DFT results

## CsRb2RuF6 (Pmmn, No. 59)
r2SCAN meta-GGA results
unit cell volume: 431.8 Å³
number of atoms in the cell: 20
volume per atom: 21.59 Å³

## β′-CuZn
SCAN results
unit cell volume (2 atoms): 24.55 Å³

## FeRuP8 (P-1)
r2SCAN meta-GGA results
unit cell volume: 149.0 Å³
number of atoms in the cell: 10

## ordered BiCd0.5Zn0.5O2Cl (Pm, No. 6)
r2SCAN+D4 results
unit cell volume: 180.8 Å³
number of atoms in the cell: 10

## Ge2Ta2O9 (R-3c)
r2SCAN meta-GGA results
unit cell volume (hexagonal axes): 834.6 Å³
number of formula units Z: 6

## RbTa(BO3)2 (R-3m, No. 166)
r2SCAN meta-GGA results
unit cell volume (hexagonal axes, Z = 3): 394.8 Å³

## SrGaTlS4 (P4/nbm, No. 125)
r2SCAN meta-GGA results
unit cell volume (Z = 2): 350.9 Å³

## Li2Ga2Se3Te (C2, No. 5)
DFT-LDA results
unit cell volume: 379.4 Å³
number of formula units Z: 2

## Li4VO4F (Cc, No. 9)
r2SCAN meta-GGA results
unit cell volume (Z = 4): 440.0 Å³

## KTlCl4 (I4_1/a, No. 88)
PET-OMAD-S (machine-learned potential) results
unit cell volume (24 atoms): 724.1 Å³
volume per atom: 30.17 Å³

## Co2FeAl (Cmcm, No. 63)
GGA-PBEsol results
unit cell volume (Z = 8): 356.9 Å³

## H4B2O4 (P21/c)
GGA-PBE results
remark: it relaxed far from the starting structure
unit cell volume (Z = 4): 461.6 Å³
volume per atom: 11.54 Å³

## MnSnBr6 (R-3, No. 148)
r2SCAN meta-GGA results
unit cell volume (hexagonal axes, Z = 3): 694.1 Å³

## MgGeO3 ilmenite
MACE-MPA-0 (machine-learned potential) results
unit cell volume (hexagonal axes, Z = 6): 302.5 Å³

## La3FeAl2O9 (Cmmm, No. 65)
GGA-PBEsol results
remark: doubtful
unit cell volume: 322.6 Å³
number of formula units Z: 2

## CaMn2Ge2 (Fmmm, No. 69)
r2SCAN meta-GGA results
unit cell volume (Z = 4): 387.0 Å³
volume per atom: 19.35 Å³

## ZB GaAs
GGA-PBE results
unit cell volume: 193.8 Å³
number of formula units Z: 4

## Cu3Al (P63/mmc)
DFT-LDA results
unit cell volume: 92.18 Å³
number of atoms in the cell: 8

## NbZn (P4/mmm, No. 123)
GGA-PBEsol results
unit cell volume: 30.94 Å³
number of atoms in the cell: 2
volume per atom: 15.47 Å³

## Hf4ZnSn (C2/m, No. 12)
revPBE results
unit cell volume (Z = 2): 256.3 Å³
volume per atom: 21.36 Å³

## Zr4PdSi4 (C2/m)
GGA-PBEsol results
unit cell volume: 304.9 Å³
number of formula units Z: 2
volume per atom: 16.94 Å³

## Zn2BiSbO6 (R-3)
PET-OMat-S (machine-learned potential) results
unit cell volume (hexagonal axes): 407.6 Å³
number of formula units Z: 3

## Zr2HfGeO8 (Cm)
SevenNet-0 (machine-learned potential) results
unit cell volume (Z = 2): 342.9 Å³
volume per atom: 14.29 Å³

## BaLa2Cu (P-3m1)
PET-OMat-S (machine-learned potential) results
unit cell volume: 157.2 Å³
number of atoms in the cell: 4